When PaGe3 (Pm-3m) is calculated with DFT-r2SCAN, the density of electronic states at εF is 0.64 per eV per atom.